Computed values

## MnCu₂RbCl₈ [P1̄, #2]
r2SCAN+U+rVV10 results
rubidium 4p occupation number per atom: 6.0
occupied Rb 4p band center relative to the valence band maximum: -9.23 eV
copper 3d occupation number per atom: 9.3
occupied Cu 3d band center relative to the valence band maximum: -3.89 eV
manganese 3d occupation number per atom: 5.1
occupied Mn 3d band center relative to the valence band maximum: -3.98 eV

## Ra₂GeF₈ [C2/m, #12]
r²SCAN results
germanium 4s occupation number per atom: 0.5
occupied Ge 4s band center relative to the valence band maximum: -6.88 eV
germanium 4p occupation number per atom: 0.7
occupied Ge 4p band center relative to the valence band maximum: -4.08 eV
fluorine 2p occupation number per atom: 5.7
occupied F 2p band center relative to the valence band maximum: -1.63 eV

## Co₂Mn₃FeP₆O₂₄ [P1, #1]
r2SCAN+U results
cobalt 3d occupation number per atom: 7.1
occupied Co 3d band center relative to the valence band maximum: -3.16 eV
manganese 3d occupation number per atom: 4.8
occupied Mn 3d band center relative to the valence band maximum: -4.74 eV
iron 3d occupation number per atom: 5.6
occupied Fe 3d band center relative to the valence band maximum: -6.42 eV

## Ga₂Au₃Cu [Pmmn, #59]
r²SCAN results
gallium 4p occupation number per atom: 2.3
occupied Ga 4p band center relative to the Fermi level: -4.30 eV

## C16H18BrNO2 [P21]
r2SCAN+rVV10 results
nitrogen 2p occupation number per atom: 4.0
occupied N 2p band center relative to the valence band maximum: -7.06 eV
bromine 4p occupation number per atom: 5.0
occupied Br 4p band center relative to the valence band maximum: -2.10 eV

## Cu₉Ca₂Sr [R3̄m, #166]
r²SCAN results
copper 3d occupation number per atom: 9.8
occupied Cu 3d band center relative to the Fermi level: -3.05 eV

## Al₂Pd₈Hf [Immm, #71]
r²SCAN results
hafnium 5d occupation number per atom: 2.7
occupied Hf 5d band center relative to the Fermi level: -3.25 eV
palladium 4d occupation number per atom: 9.3
occupied Pd 4d band center relative to the Fermi level: -3.11 eV
aluminum 3p occupation number per atom: 2.0
occupied Al 3p band center relative to the Fermi level: -3.61 eV

## Sn₃CuIr₄La₂ [P4̄m2, #115]
r²SCAN results
copper 3d occupation number per atom: 9.7
occupied Cu 3d band center relative to the Fermi level: -2.65 eV
tin 5s occupation number per atom: 1.3
occupied Sn 5s band center relative to the Fermi level: -8.22 eV
tin 5p occupation number per atom: 2.7
occupied Sn 5p band center relative to the Fermi level: -3.57 eV

## Rh₃Ni₂V₃ [Pmmm, #47]
r²SCAN results
vanadium 3d occupation number per atom: 3.9
occupied V 3d band center relative to the Fermi level: -2.10 eV
nickel 3d occupation number per atom: 8.8
occupied Ni 3d band center relative to the Fermi level: -2.21 eV
rhodium 4d occupation number per atom: 8.3
occupied Rh 4d band center relative to the Fermi level: -3.39 eV

## C₄H₁₈Cl₆Hg₃N₂O₂S₂ [P1̄, #2]
r2SCAN+rVV10 results
carbon 2p occupation number per atom: 2.9
occupied C 2p band center relative to the valence band maximum: -5.04 eV
oxygen 2p occupation number per atom: 5.0
occupied O 2p band center relative to the valence band maximum: -3.91 eV
sulfur 3p occupation number per atom: 4.3
occupied S 3p band center relative to the valence band maximum: -2.66 eV

## Co₃K₂S₄ [Fddd, #70]
r²SCAN results
potassium 3p occupation number per atom: 6.0
occupied K 3p band center relative to the valence band maximum: -14.13 eV
cobalt 3d occupation number per atom: 7.7
occupied Co 3d band center relative to the valence band maximum: -1.39 eV
sulfur 3p occupation number per atom: 4.7
occupied S 3p band center relative to the valence band maximum: -3.66 eV

## SnCuPd₆ [P4/mmm, #123]
r²SCAN results
palladium 4d occupation number per atom: 9.4
occupied Pd 4d band center relative to the Fermi level: -2.64 eV
copper 3d occupation number per atom: 9.7
occupied Cu 3d band center relative to the Fermi level: -2.12 eV
tin 5s occupation number per atom: 1.3
occupied Sn 5s band center relative to the Fermi level: -8.07 eV

## AlFeMnMoV [R3m, #160]
r²SCAN results
iron 3d occupation number per atom: 6.7
occupied Fe 3d band center relative to the Fermi level: -2.97 eV
aluminum 3p occupation number per atom: 2.7
occupied Al 3p band center relative to the Fermi level: -3.38 eV

## Ga₂Au₃Cs [Pnma, #62]
r²SCAN results
gallium 4p occupation number per atom: 2.4
occupied Ga 4p band center relative to the Fermi level: -3.75 eV

## AgCu₂Pd₈ [C2/m, #12]
r²SCAN results
palladium 4d occupation number per atom: 9.3
occupied Pd 4d band center relative to the Fermi level: -2.42 eV
copper 3d occupation number per atom: 9.8
occupied Cu 3d band center relative to the Fermi level: -1.95 eV
silver 4d occupation number per atom: 9.8
occupied Ag 4d band center relative to the Fermi level: -4.24 eV

## SnPdNiZr [F4̄3m, #216]
r²SCAN results
zirconium 4d occupation number per atom: 3.1
occupied Zr 4d band center relative to the Fermi level: -2.82 eV
nickel 3d occupation number per atom: 8.9
occupied Ni 3d band center relative to the Fermi level: -1.75 eV
palladium 4d occupation number per atom: 9.3
occupied Pd 4d band center relative to the Fermi level: -3.88 eV

## PaLiNa₂S₄ [P2/m, #10]
r²SCAN results
protactinium 6d occupation number per atom: 2.8
protactinium 5f occupation number per atom: 1.7
occupied Pa 5f band center relative to the valence band maximum: -1.03 eV
sulfur 3p occupation number per atom: 4.7
occupied S 3p band center relative to the valence band maximum: -1.52 eV

## InRhZr [P6̄2m, #189]
r²SCAN results
indium 5p occupation number per atom: 2.3
occupied In 5p band center relative to the Fermi level: -2.73 eV

## BiAu₂Sr₂P [P6̄m2, #187]
r2SCAN+rVV10 results
phosphorus 3p occupation number per atom: 4.4
occupied P 3p band center relative to the Fermi level: -3.26 eV

## Yb5Ni4Sn10 [P4/mbm]
r²SCAN results
ytterbium 5d occupation number per atom: 2.0
occupied Yb 5d band center relative to the Fermi level: -3.58 eV
ytterbium 4f occupation number per atom: 13.7
occupied Yb 4f band center relative to the Fermi level: -0.30 eV
nickel 3d occupation number per atom: 8.9
occupied Ni 3d band center relative to the Fermi level: -2.01 eV

## TiMgLa₂O₆ [R3̄, #148]
r²SCAN results
oxygen 2p occupation number per atom: 4.9
occupied O 2p band center relative to the valence band maximum: -1.90 eV

## InY₃Te [P2₁/m, #11]
r2SCAN+rVV10 results
yttrium 4d occupation number per atom: 2.1
occupied Y 4d band center relative to the Fermi level: -1.86 eV
indium 5s occupation number per atom: 1.2
occupied In 5s band center relative to the Fermi level: -5.60 eV
indium 5p occupation number per atom: 2.6
occupied In 5p band center relative to the Fermi level: -1.48 eV

## Tm₂CuS₂O₁₄Te₂ [P1̄, #2]
r2SCAN+U results
tellurium 5p occupation number per atom: 1.9
occupied Te 5p band center relative to the valence band maximum: -3.99 eV
sulfur 3p occupation number per atom: 1.2
occupied S 3p band center relative to the valence band maximum: -6.60 eV
oxygen 2p occupation number per atom: 4.9
occupied O 2p band center relative to the valence band maximum: -2.94 eV

## AuCuRhY [Pmmm, #47]
r²SCAN results
yttrium 4d occupation number per atom: 2.2
occupied Y 4d band center relative to the Fermi level: -3.49 eV
rhodium 4d occupation number per atom: 8.5
occupied Rh 4d band center relative to the Fermi level: -2.45 eV
copper 3d occupation number per atom: 9.7
occupied Cu 3d band center relative to the Fermi level: -3.19 eV

## EuTlFr₂F₆ [Fm3̄m, #225]
r²SCAN results
thallium 6s occupation number per atom: 1.8
occupied Tl 6s band center relative to the valence band maximum: -2.42 eV
thallium 6p occupation number per atom: 0.5
occupied Tl 6p band center relative to the valence band maximum: -4.03 eV
europium 5d occupation number per atom: 1.1
occupied Eu 5d band center relative to the valence band maximum: -3.75 eV

## Zn₃Au₃Cu₅ [Cm, #8]
r²SCAN results
copper 3d occupation number per atom: 9.8
occupied Cu 3d band center relative to the Fermi level: -2.79 eV
gold 5d occupation number per atom: 9.8
occupied Au 5d band center relative to the Fermi level: -4.97 eV
zinc 3d occupation number per atom: 10
occupied Zn 3d band center relative to the Fermi level: -7.68 eV

## C₁₃H₁₅Cl₂NO₂ [P1̄, #2]
r2SCAN+rVV10 results
carbon 2p occupation number per atom: 2.8
occupied C 2p band center relative to the valence band maximum: -5.09 eV
hydrogen 1s occupation number per atom: 0.6
occupied H 1s band center relative to the valence band maximum: -6.36 eV
oxygen 2p occupation number per atom: 5.0
occupied O 2p band center relative to the valence band maximum: -3.95 eV

## ZnVO₅P [C2/c, #15]
r2SCAN+U results
oxygen 2p occupation number per atom: 5.1
occupied O 2p band center relative to the valence band maximum: -4.91 eV

## Al₂Ga₂Rh₃ [R3̄m, #166]
r²SCAN results
rhodium 4d occupation number per atom: 8.5
occupied Rh 4d band center relative to the Fermi level: -2.84 eV
gallium 4s occupation number per atom: 1.0
occupied Ga 4s band center relative to the Fermi level: -7.11 eV
gallium 4p occupation number per atom: 2.0
occupied Ga 4p band center relative to the Fermi level: -3.66 eV

## Ti₂ZnLa₂O₈ [P4̄m2, #115]
r²SCAN results
lanthanum 5d occupation number per atom: 1.1
occupied La 5d band center relative to the valence band maximum: -2.17 eV
lanthanum 4f occupation number per atom: 0.2
occupied La 4f band center relative to the valence band maximum: -1.30 eV
zinc 3d occupation number per atom: 9.9
occupied Zn 3d band center relative to the valence band maximum: -5.07 eV

## TiMnSr₂O₅ [Ima2, #46]
r2SCAN+U results
manganese 3d occupation number per atom: 5.2
occupied Mn 3d band center relative to the valence band maximum: -2.59 eV
titanium 3d occupation number per atom: 1.9
occupied Ti 3d band center relative to the valence band maximum: -4.41 eV
oxygen 2p occupation number per atom: 5.2
occupied O 2p band center relative to the valence band maximum: -3.22 eV

## Cd₂MgPbF₈ [P2/m, #10]
r²SCAN results
fluorine 2p occupation number per atom: 5.8
occupied F 2p band center relative to the valence band maximum: -2.89 eV